Simulation summary

compound & space group & functional & result \\
\hline
AuIn2 & Fm-3m & DFT (PBE) & conventional cell volume (Z = 4) 299.5 Å³ \\
hexagonal WZrS2Te2 & P-6m2, #187 & r2SCAN+rVV10 & conventional cell volume (6 atoms) 135.8 Å³; volume per atom 22.64 Å³ \\
orthorhombic CSe2 & Pnma, #62 & BEEF-vdW & conventional cell volume (Z = 4) 450.5 Å³ \\
Ba2ZnPN & C2/m & r2SCAN+rVV10 & conventional cell volume (Z = 4) 526.0 Å³; volume per atom 26.30 Å³ \\
tetragonal FeCuP & P4/nmm, #129 & r2SCAN meta-GGA & conventional cell volume 72.18 Å³; number of formula units Z 2 \\
Cu9InSn2 & P4/mmm & PET-OMat-S (machine-learned potential) & conventional cell volume 173.1 Å³; number of formula units Z 1 \\
orthorhombic HfTiZn4 & Pmmm, #47 & SevenNet-l3i5 (machine-learned potential) & conventional cell volume 97.29 Å³; number of formula units Z 1 \\
tetragonal BaMg2RuGa & P4/mmm, #123 & r2SCAN meta-GGA & conventional cell volume 126.5 Å³; number of formula units Z 1 \\